DFT results

1. CaAg2SiS4 (space group I222): r2SCAN Kurtz–Perry effective second-harmonic generation coefficient dKP 1.99 pm/V, maximum SHG coefficient d for parallel pump and harmonic polarizations 2.72 pm/V, Miller's delta 0.016 pm/V
2. Cu₅Ca (space group P6/mmm): r2SCAN (remark: metallic, and in good metals electrons carry most of the heat) electronic part of the thermal conductivity at 300 K derived from the electrical resistivity via the W–F law 120 W/(m·K), B/G 2.42, longitudinal wave speed cL 4.90 km/s, S-wave velocity VS 2.53 km/s, average speed of sound 2.83 km/s, Debye temperature TD 344 K, minimum phonon thermal conductivity 0.92 W/(m·K)
3. BiMgCrO5 (space group P21/c): r2SCAN+U Nv at 300 K 5.7e+19 per cm³, E(VB) − E(VB−1) in the spin channel of the valence-band maximum 0.02 eV, separation of the valence-band edges of the two spin channels 1.91 eV
4. Bi₂GeO₅ (space group Cm): r2SCAN maximum phonon frequency 785 cm^-1, maximum longitudinal phonon frequency at the Gamma point 781 cm^-1, centroid of the phonon DOS 322 cm^-1, θD (from mean phonon frequency) 618 K, largest gap in the phonon spectrum 54 cm^-1, phonon zero-point energy EZP 59.9 meV atom⁻¹
5. CePbTlCl₆ (space group P3̄1c): r2SCAN+U E_above_hull 51 meV atom⁻¹, ρ_calc 4.01 g cm⁻³
6. MnMg₃H₇ (space group P6₃/mmc): r2SCAN volume per atom 9 Å3/atom
7. K₄OBrI (space group I4mm): TASK (remark: doubtful) directional harmonic mean hole mass ⟨1/mh*⟩⁻¹ 2.094 m₀
8. AgYSrS₃ (space group C2/m): HSE06+SOC Seebeck coefficient S (undoped, DOS scattering, 900 K) -688 uV/K
9. AgYF₄ (space group Cmmm): r2SCAN shifted to the HSE06 gap na(589 nm) 1.53, b-axis refractive index at 589 nm 1.48, index of refraction along c at a wavelength of 589 nm 1.52
10. C₁₈H₂₄CuN₂O₁₂ (space group P1̄): r2SCAN+rVV10 E_above_hull 158 meV atom⁻¹, atomisation energy per atom 4.79 eV atom⁻¹, ρ_calc 1.75 g cm⁻³
11. Fe2VSe3 (space group P21/m): r2SCAN formation energy from the elements -0.6 eV atom⁻¹
12. W₃VTi₂ (space group P4/mmm): PBEsol bulk modulus B 219 GPa
13. BaRhO3 (space group Pnma), double counting: following, bands: r2scan, kelvin: 600: r2SCAN+DMFT at 600 K, paramagnetic energy gap from paramagnetic DMFT 0.0 eV, mass renormalisation factor within DMFT 1.20, Sommerfeld coefficient γ per formula unit from DMFT 10.5 mJ/(mol K²), largest long-lived local moment of the paramagnet along a single axis from dynamical mean-field theory 0.23 μ_B, largest DMFT instantaneous local moment m_inst along the spin quantisation axis 1.35 μ_B
14. IrMnSi (space group Pnma), (101) surface: r2SCAN electron work function 4.3 eV
15. Hg₂LiI (space group Cmcm): r2SCAN+rVV10 formation energy from the elements -0.6 eV atom⁻¹
16. CuYO₂ (space group Pnnm): r2SCAN+U calculated minimum vertical gap between the valence and conduction bands 2.81 eV, calculated band gap including spin-orbit coupling 2.68 eV; vs experiment: CuYO2 (phase not stated): optical gap 3.5 eV
17. Mo₂LaSrO₈ (space group I4̄): r2SCAN+U (remark: without LO-TO splitting) highest Γ-point phonon frequency 893 cm^-1
18. Hg₆TeSSe₄ (space group Cm): PET-OMAD-S (machine-learned potential) modulus of rigidity (Hill average) 12.99 GPa, VRH Young's modulus 35.80 GPa, highest zone-center phonon frequency of the computed cell 243.2 cm^-1, mixing enthalpy with respect to Cmc21 Hg₃SSe₂ and Cmc21 Hg₃TeSe₂ 4.614 meV atom⁻¹, Poisson's ratio (Hill) 0.378, vL (polycrystal) 2.878 km/s
19. Zn₄Rh₅Fe (space group P4/mmm): r2SCAN width of the hyperbolic region 0.00 eV, mean interband ε″ (800–2500 nm) 26
20. Ga₂Ag₈Cu (space group C2/m): r2SCAN formation energy from the elements 0.0 eV atom⁻¹
21. Cu₂S(101)/cubic PbTiO₃(100) heterojunction: r2SCAN+rVV10 with HSE06 band edges valence band offset of Cu₂S with respect to PbTiO₃ 1.75 eV, conduction band offset of Cu₂S with respect to PbTiO₃ 0.36 eV
22. melt-quenched amorphous Ga₈Ge₁₅Te₇₇: a learned potential volumetric mass density 5.384 g cm⁻³, number density 28.263 atoms/nm³, ⟨CN⟩ 2.657
23. GaSnCu₂P₄ (space group I4̄): r2SCAN+D3(BJ) electronic density of states near the Fermi level (within about 0.2 eV) 0.449 states/eV per atom
24. AlGa₂AsTe₃ (space group Cm): r2SCAN+rVV10 shifted to the HSE06 gap n(0) 3.09, high-frequency dielectric constant ε∞ 9.53, real part of the complex refractive index at 589 nm 3.60, birefringence in the long-wavelength limit 0.099, optical birefringence at 589 nm 0.443, absorption threshold for vertical transitions at α = 1 μm⁻¹ 1.48 eV